Simulation summary

Task: estimate the r2SCAN+rVV10 result for Ti2BiSbAs2 (Cm).
Answer: cell volume V 236.5 Å³ and number of formula units Z 2

Task: estimate the MEAM (force field) result for Li4Mg (C2/m, No. 12).
Answer: cell volume V (Z = 2) 212.5 Å³

Q: What does PET-OMat-S (machine-learned potential) give for LaCoIrGe2 (I-4m2)?
A: The cell volume V (10 atoms) is 182.5 Å³.

Task: estimate the PBEsol result for Fe6PtNi (P4/mmm, No. 123).
Answer: cell volume V (8 atoms) 94.22 Å³